compound & space group & theory & result \\
\hline
Ru$_{3}$Si$_{2}$ & P$\bar{6}$m2, No. 187 & AM05 & cell volume 72.55 Å³; number of atoms in the cell 5; volume per atom 14.51 Å³ \\
W$_{2}$CrCN$_{2}$ & Amm2, No. 38 & r²SCAN & unit cell volume 115.0 Å³; number of formula units Z 2 \\